Simulation summary

| Formula | Symmetry | Case | Method | Remark | Result |
|---|---|---|---|---|---|
| tilasite (CaMgAsO4F) | - | Li incorporated on the Mg sublattice | HSE06 hybrid DFT | further charges may be stable | acceptor level (0/−) above Ev 0.91 eV; acceptor level (0/−) below Ec 5.40 eV |
| orthorhombic copper zinc silicon selenide | Pmn21 | Cu vacancy | DD-RSH-CAM | - | acceptor level (0/−) above Ev 0.07 eV; acceptor level (0/−) below Ec 2.32 eV |
| tetragonal TiBa4Sb4 | P42/nmc | Te incorporated on the Sb sublattice | HSE06 hybrid DFT | - | donor level (+/0) above Ev 0.68 eV; donor level (+/0) below Ec 0.41 eV |
| tetragonal C4H6AgN3 | I-42d | N vacancy, crystallographic site 8d, x/a = 0.02, y/b = 0.25, z/c = 0.12 | r2SCAN+rVV10 with HSE06 band edges | - | donor level (+/0) above Ev 1.06 eV; donor level (+/0) below Ec 3.21 eV; acceptor level (0/−) above Ev 2.82 eV; acceptor level (0/−) below Ec 1.45 eV |